{"compound": "HgSn2Bi2", "space_group": "C2/m, No. 12", "method": "r2SCAN+rVV10", "remark": "metallic, and in good metals electrons carry most of the heat", "bulk over shear modulus": 2.79, "longitudinal sound speed [km/s]": 2.69, "transverse sound speed [km/s]": 1.32, "mean sound speed [km/s]": 1.49, "Debye temperature [K]": 145, "minimum lattice thermal conductivity [W/(m K)]": 0.32}
{"compound": "Ta4AlP", "space_group": "P4/mcc, No. 124", "method": "r²SCAN", "remark": "metallic, and in good metals electrons carry most of the heat", "bulk over shear modulus": 2.12, "longitudinal sound speed [km/s]": 5.07, "transverse sound speed [km/s]": 2.73, "mean sound speed [km/s]": 3.05, "Debye temperature [K]": 358, "minimum lattice thermal conductivity [W/(m K)]": 0.91}
{"compound": "Cu5Zn4Te3O18", "space_group": "C2/c", "method": "r²SCAN", "bulk over shear modulus": 3.36, "longitudinal sound speed [km/s]": 5.52, "transverse sound speed [km/s]": 2.55, "mean sound speed [km/s]": 2.87, "Debye temperature [K]": 382, "minimum lattice thermal conductivity [W/(m K)]": 1.2}
{"compound": "YZnAsS", "space_group": "R-3m, No. 166", "method": "r²SCAN", "bulk over shear modulus": 2.77, "longitudinal sound speed [km/s]": 4.57, "transverse sound speed [km/s]": 2.26, "mean sound speed [km/s]": 2.54, "Debye temperature [K]": 269, "minimum lattice thermal conductivity [W/(m K)]": 0.64}